Computed values

compound  symmetry  system  expt.  theory  remark  result
BaSi6ON8  Imm2  S on N's site, site 4c at 0.23 0 0.44  -  r2SCAN with HSE06 band edges  -  charge-state transition level (1+/1-) referenced to the VBM 4.46 eV; charge-state transition level (1+/1-) under the CBM 1.16 eV
O7 Pb2 Tb2  Fd-3m  -  -  r2SCAN shifted to the HSE06 gap  -  α<sub>dir</sub>(589 nm) 0.00 per μm; ideal solar cell efficiency for a 0.5 μm thick absorber with direct absorption only 3.5 %
Mg2C  Fm-3m  -  -  HSE06  -  theoretical lowest direct bandgap 2.31 eV
NdGa<sub>2</sub> (0001)/GaSb (111)A interface, fit 3  -  -  -  r2SCAN+rVV10  this method failed a lab check: work of separation  work of separation 2.45 J m-2
La8Bi4SbTe3  R-3m  -  -  r2SCAN+rVV10  -  normalized first moment of the occupied Bi 6p projected density of states about E<sub>F</sub> -2.28 eV; occupation n_5s per Sb atom 1.5; normalized first moment of the occupied Sb 5s projected density of states about E<sub>F</sub> -9.22 eV; occupation n_5p per Sb atom 3.8; normalized first moment of the occupied Sb 5p projected density of states about E<sub>F</sub> -2.43 eV; occupation n_5s per Te atom 1.6
Al12 Nb1 Ti3  Im-3m  -  -  rev-vdW-DF2  -  R(589 nm) 48.91 %; real refractive index (589 nm) 2.980; extinction coefficient k at 589 nm 2.737; real refractive index (193 nm) 0.814; extinction coefficient k at 193 nm 3.171
Y3Co2B2N3  I4/mmm  -  -  r2SCAN  -  occupation n_2p per N atom 4.1; normalized first moment of the occupied N 2p projected density of states about E<sub>F</sub> -3.76 eV
Cr1 Cu1 Hf1 S4  P2/m  -  -  r2SCAN shifted to the HSE06 gap  -  theoretical energy difference ΔE (absorption onset minus band gap) 0.02 eV; direct optical absorption onset E<sub>onset</sub> at 10 μm⁻¹ 1.78 eV; α<sub>dir</sub>(589 nm) 18 per μm; ideal solar cell efficiency for a 0.5 μm thick absorber with direct absorption only 31.9 %
Ac2 C2 N1  I4<sub>1</sub>/amd  -  -  r2SCAN+rVV10  -  ρ<sub>calc</sub> 8.27 g cm⁻³; E<sub>coh</sub> 6.23 eV per atom; DOS at E<sub>F</sub> 0.243 per eV per atom
Cl6 K1 Sr1 U1  P-31c  -  -  r2SCAN+U  -  volume 34.6 A^3/atom
ScCuAl2  P4/mmm  -  -  LDA  -  heat of formation -0.41 eV per atom
Ga5 Mn1 V6  Cmmm  -  -  r2SCAN  -  first-neighbor distance r(Mn–Ga) 2.61 Å; shortest Ga–Ga distance 2.64 Å; first-neighbor distance r(V–Ga) 2.64 Å; shortest V–V distance 2.64 Å
Hg1 Li2 S2 Se2 Si1  Fmm2  -  -  LDA  -  theoretical E<sub>g</sub> 1.33 eV
Al3 Ge1 La2 Pd4  P-4m2  -  -  r2SCAN  -  ⟨V<sub>Bader</sub>⟩(La) 21.9 Å³; ⟨V<sub>Bader</sub>⟩(Pd) 26.1 Å³; ⟨V<sub>Bader</sub>⟩(Al) 9.9 Å³; ⟨V<sub>Bader</sub>⟩(Ge) 18.6 Å³
HfTaFe4  P-3m1  (11-22) surface  -  r2SCAN+rVV10  -  γ<sub>surf</sub> 3.01 J m-2
NiPt6Cu5  P2/m  -  -  r2SCAN+SOC  -  spin-only saturation magnetization μ₀M_s 0.14 T
Ag<sub>3</sub>Sn (001)/Cu (111) interface  -  -  -  r2SCAN+rVV10  -  work of separation 2.20 J m-2; minimum interfacial distance 2.46 Å; contact potential difference (CPD) -0.503 eV
Au1 C2 Ga1 Sc4  P-6m2  -  -  r2SCAN  -  ⟨V<sub>Bader</sub>⟩(Sc) 10.6 Å³; ⟨V<sub>Bader</sub>⟩(Au) 27.5 Å³; ⟨V<sub>Bader</sub>⟩(Ga) 29.7 Å³; ⟨V<sub>Bader</sub>⟩(C) 17.8 Å³
goethite (FeO(OH))  Pnma  -  refractive index = 2.4 (goethite, at 589 nm), size of the birefringence = 0.14 (goethite, at 589 nm)  HSE06  -  high-frequency relative permittivity 4.58; real part of the refractive index 2.14; birefringence Δn 0.066; sub-bandgap reflectance 0.132; clamped-ion polarisability 4.53 Å³ per formula unit
Ce1 Na1 O6 Ti2  Pmn2<sub>1</sub>  -  -  r2SCAN+U  -  hull distance 0.0 meV/atom; ρ<sub>calc</sub> 5.17 g cm⁻³
Ag1 Cu1 Fe1 O4  C2/m  -  -  r2SCAN+SOC  -  MAE per unit volume 1.44 MJ/m³; MAE 0.74 meV per magnetic atom
interface between Pt<sub>3</sub>Sn and c-BN (001)  -  -  -  r2SCAN  -  interfacial energy γ 4.61 J m-2
Br12 Cs4 K1 Mn3  Im-3m  -  -  r2SCAN+U+rVV10  -  EFG V<sub>zz</sub> (Cs) 1.45 ×10²¹ V/m²; (V<sub>xx</sub> − V<sub>yy</sub>)/V<sub>zz</sub> at the Cs site 0.00; Cs NQCC (absolute value) 0.120 MHz; highest-frequency Cs NQR line 0.026 MHz; EFG V<sub>zz</sub> (K) 0.00 ×10²¹ V/m²; EFG V<sub>zz</sub> (Mn) -4.84 ×10²¹ V/m²
Al2 Ba3 N4  Pnna  (100)-oriented surface, 2 Ba termination above 2 N and 2 N  -  r2SCAN  The ionisation energy lies outside the usual range, so it may be wrong  unoccupied surface-state position below the conduction band edge 1.85 eV; isotropic surface stress f (tensile positive) 1.1 N/m
Cd4 Mn1 S5  R3m  -  -  r2SCAN+rVV10 shifted to the HSE06 gap  -  real part of the refractive index at 589 nm with the electric field perpendicular to c 2.42; index of refraction along c at a wavelength of 589 nm 2.45
TiOI  Pmmn  -  -  r2SCAN+U+rVV10 shifted to the HSE06 gap  -  long-wavelength limit of the optical refractive index n<sub>∞</sub> 2.24; high-frequency relative permittivity 5.01; real refractive index (589 nm) 2.39; Δn(λ → ∞) 0.117; optical birefringence at 589 nm 0.118; direct optical absorption onset E<sub>onset</sub> at 1 μm⁻¹ 2.52 eV
P2 S8 Ti1  P-4n2  600 K  -  r2SCAN+rVV10  -  frequency at 50% cumulative lattice thermal conductivity 39 cm^-1; frequency at 90% cumulative lattice thermal conductivity 82 cm^-1
Ni2 Pd1 Y4  I-42d  -  -  r2SCAN  -  occupation n_4d per Y atom 2.1; normalized first moment of the occupied Y 4d projected density of states about E<sub>F</sub> -2.04 eV; occupation n_3d per Ni atom 8.9; normalized first moment of the occupied Ni 3d projected density of states about E<sub>F</sub> -2.00 eV; occupation n_4d per Pd atom 9.3; normalized first moment of the occupied Pd 4d projected density of states about E<sub>F</sub> -3.76 eV
C1 K2 Lu1 O7 P1  P2<sub>1</sub>/m  -  -  r2SCAN shifted to the HSE06 gap  -  refractive index at 589 nm for light polarized along b 1.52; refractive index at 589 nm in a direction 12° from the a axis 1.56; n(589 nm) at 12° from c 1.58
Au3 Ca2 Ga4 Ge1  P-4m2  -  -  r2SCAN  -  Ge NQCC (absolute value) 47.2 MHz; highest-frequency Ge NQR line 7.86 MHz
Ag2 Hg1 Sn1 Te4  I-4  temperature: 300  -  r2SCAN+rVV10  without scattering by electrons  r2SCAN Boltzmann-transport lattice thermal conductivity κ<sub>l</sub> along the best-conducting direction at room temperature 0.59 W/m·K; isotopically pure average lattice thermal conductivity at room temperature (r2SCAN, BTE) 0.57 W/m·K; a-axis lattice thermal conductivity at room temperature (r2SCAN, phonon BTE) 0.59 W/m·K; BTE-calculated b-direction phonon thermal conductivity κ<sub>ph</sub> at room temperature in r2SCAN 0.59 W/m·K; lattice thermal conductivity along [001] at room temperature obtained by solving the BTE with r2SCAN force constants 0.54 W/m·K
Pd6 Sc1 Si4  P-6m2  -  -  r2SCAN  -  reflectance trough wavelength 570 nm; reflectance at the local minimum of the reflection spectrum 44 %